Computed values

| compound | symmetry | case | theory | result | experiment |
|---|---|---|---|---|---|
| CaNbB₄ (11-20) surface | P6/mmm | 7.7 Å thick layer | HSE12s | density of states within about 0.2 eV of the Fermi level 0.319 states/eV per atom | - |
| BeSnSb₂ | I-42d | - | GW (G₀W₀@HSE06) | theoretical least direct gap 0.99 eV; quasiparticle weight at valence top 0.79; quasiparticle weight at conduction bottom 0.79 | - |
| ThSiO4 | I41/amd | - | DFT-PBEsol | formation energy -3.46 eV per atom | formation enthalpy -2117.5 kJ/mol (thorite, 298.15 K) |
| Ti₃VNi₁₂ | P4/mmm | - | DFT-r2SCAN | volume 11.3 Å³ per atom | - |
| Li₂PbSnCl₆ | R3 | - | r2SCAN+rVV10 | nearest neighbours (Li–Cl) 2.44 Å; nearest neighbours (Sn–Cl) 2.71 Å; nearest neighbours (Pb–Cl) 2.82 Å | - |
| P63mc BeO(10-10) on P42/mnm FeGa3(111) | - | - | r2SCAN+rVV10 with HSE06 band edges | valence offset (film less substrate) -3.89 eV; conduction offset (film less substrate) 4.78 eV | - |
| YAuGa₄ | Cmcm | - | DFT-r2SCAN | states at the Fermi level per eV per atom of its element (Y 4d) 0.48; states at the Fermi level per eV per atom of its element (Au 5d) 0.095; states at the Fermi level per eV per atom of its element (Ga 4s) 0.095; states at the Fermi level per eV per atom of its element (Ga 4p) 0.21 | - |
| Sn₂ZrS₂Se₄ | P-3m1 | - | r2SCAN+rVV10 | volume 25.2 Å³ per atom | - |
| TaNiAl₂ (110) surface | P4/mmm | 6.0 Å thick layer | SevenNet-l3i5 (machine-learned potential) | surface energy 1.77 J/m² | - |
| Al₇BN₈ | Cm | Cr dopant on an Al site (CrAl), 4b (0.34, 0.24, 0.17) | DFT-HSE06 | transition level above valence band (0/-1) 3.38 eV; transition level below conduction band (0/-1) 1.68 eV; transition level above valence band (-1/-2) 4.50 eV; transition level below conduction band (-1/-2) 0.55 eV | - |
| Ca₂Mg₃Sn₄ | Cmce | - | DFT-r2SCAN | states at the Fermi level per eV per atom of its element (Ca 3d) 0.45; states at the Fermi level per eV per atom of its element (Sn 5s) 0.047; states at the Fermi level per eV per atom of its element (Sn 5p) 0.85 | - |
| Cs₂NaLuI₆ | Fm-3m | - | RS-DDH | theoretical band gap 5.41 eV | - |